Calculated properties

Calculations on SbB2O4F (P1) with r²SCANh yield a unit-cell volume (8 atoms) of 78.96 Å³.
With r²SCAN+rVV10, we obtain for Ba<sub>2</sub>LaSnSe<sub>5</sub> (Cmc2<sub>1</sub>) a unit-cell volume (36 atoms) of 1129 Å³.
With RPBE, we obtain for ordered Cd<sub>0.5</sub>Hg<sub>0.5</sub>S<sub>0.875</sub>Se<sub>0.125</sub> (Pm) a unit-cell volume (16 atoms) of 438.0 Å³.
Calculations on PtSiO<sub>4</sub> (P-31m) with r²SCAN yield a unit-cell volume (72 atoms) of 1032 Å³.
With r²SCAN, we obtain for NaCaC<sub>3</sub> (I2<sub>1</sub>3) a unit-cell volume of 623.2 Å³ and a number of formula units Z of 8.
Calculations on NbVN<sub>2</sub> (P-6) with PBEsol yield a unit-cell volume (12 atoms) of 123.6 Å³.
Calculations on Ca<sub>6</sub>SiGeN<sub>2</sub> (Fm-3m) with LDA yield a unit-cell volume of 824.5 Å³ and a number of formula units Z of 4.
Calculations on CoNi2Cu2 (R3m) with EAM (force field) yield a unit-cell volume (hexagonal axes, 15 atoms) of 169.6 Å³ and a volume per atom of 11.31 Å³.
With LDA, we obtain for Bi<sub>2</sub>Sb<sub>2</sub>S<sub>3</sub>TeSe<sub>2</sub> (Cm) a unit-cell volume of 516.4 Å³ and a number of formula units Z of 2.
Calculations on VNb<sub>2</sub>C<sub>2</sub> (Immm) with HSE06 yield a unit-cell volume (Z = 2) of 119.4 Å³ and a volume per atom of 11.94 Å³.
Calculations on MoS<sub>3</sub> (P6<sub>3</sub>) with SG4 yield a unit-cell volume of 158.7 Å³ and a number of formula units Z of 2.
With PET-MAD-S 1.6 (machine-learned potential), we obtain for Al<sub>3</sub>AsSb<sub>2</sub> (Imm2) a unit-cell volume of 326.4 Å³, a number of atoms in the cell of 12 and a volume per atom of 27.20 Å³.
Calculations on K<sub>2</sub>SeBr<sub>6</sub> (Fm-3m) with PBEsol yield a unit-cell volume of 1109 Å³, a number of formula units Z of 4 and a volume per atom of 30.80 Å³.
Calculations on ZrPt<sub>2</sub>Ni (P4/mmm) with EAM (force field) (remark: doubtful: it relaxed to a cell whose proportions differ from the given one's by over 8%) yield a unit-cell volume of 62.90 Å³, a number of formula units Z of 1 and a volume per atom of 15.73 Å³.
With r²SCAN+rVV10, we obtain for Sc<sub>2</sub>SnN (P6<sub>3</sub>/mmc) a unit-cell volume of 134.2 Å³ and a number of atoms in the cell of 8.
With Stillinger-Weber (force field), we obtain for Zn<sub>2</sub>SeTe (P-4m2) a unit-cell volume of 102.5 Å³ and a number of formula units Z of 1.
Calculations on VO (F-43m) with r²SCAN (remark: not the ground state) yield a unit-cell volume (Z = 4) of 95.82 Å³ and a volume per atom of 11.98 Å³.
Calculations on BaPd<sub>2</sub>P<sub>2</sub> (P4/mmm) with PBEsol yield a unit-cell volume of 99.48 Å³ and a number of atoms in the cell of 5.
Calculations on KZnP (P6<sub>3</sub>/mmc) with HSE06 yield a unit-cell volume (6 atoms) of 148.0 Å³.
Calculations on SiONH (Cc) with HSE06 yield a unit-cell volume of 179.5 Å³ and a number of atoms in the cell of 16.
Calculations on Na<sub>5</sub>Cd<sub>2</sub>As<sub>3</sub> (I4/mmm) with LDA yield a unit-cell volume of 445.1 Å³, a number of atoms in the cell of 20 and a volume per atom of 22.25 Å³.
Calculations on MgPb3Hg2Te6 (C2) with r²SCAN yield a unit-cell volume (24 atoms) of 986.8 Å³.
With PBE+U, we obtain for NaFeGeO<sub>4</sub> (P2<sub>1</sub>3) a unit-cell volume of 472.6 Å³, a number of formula units Z of 4 and a volume per atom of 16.88 Å³.
Calculations on MgCdZnS3 (Imm2) with optPBE-vdW yield a unit-cell volume (12 atoms) of 278.6 Å³.